First-principles data

Within isotropic Eliashberg theory in r²SCAN, ZrNb2O (zirconium niobium oxide) in P4/nmm, No. 129 (spin-orbit: if heavy) is found to have an isotropic Eliashberg T_c (r2SCAN, SOC-corrected where applicable) of 17.4 K. Within isotropic Eliashberg theory in r²SCAN, Ti3C2N in Immm is found to have an isotropic Eliashberg T_c (r2SCAN, SOC-corrected where applicable) of 0.5 K.